At the r2SCAN+rVV10 level, rhombohedral La₈Si₃Te₄S [No. 166] shows a g(EF) of 0.33 per eV per atom.
At the r2SCAN+rVV10 level, R-3m Bi3Se4(0001) on Cmcm TiSi2(021) shows an ideal work of separation (W_sep) of 0.990 J/m², a d_min (film–substrate) of 2.30 Å and a contact potential difference Φ(Bi₃Se₄) − Φ(TiSi₂) of -0.0391 eV.
At the PBE0 level, Ca on Hf's site next to Si on Hf's site in monoclinic HfO2 [P21/c] (remark: the host may rearrange around Ca_Hf–Si_Hf(0); the host may rearrange around Ca_Hf(0)) shows a binding energy Eb for (Ca_Hf-Si_Hf)× formed from Ca_Hf× + Si_Hf× (positive = bound) of 1.41 eV.
At the r2SCAN meta-GGA level, tetragonal CaPtAuAl₂ [No. 129] shows an ωp of 5.13 eV, an rms Fermi velocity ⟨v_F²⟩^(1/2) of 6.07 ×10⁵ m/s, a ρλ of 12.2 ×10⁻¹⁶ Ω m², a smallest intraband plasma frequency of 3.99 eV, a maximum plasma frequency of 5.61 eV and a best-axis ρλ of 10.1 ×10⁻¹⁶ Ω m².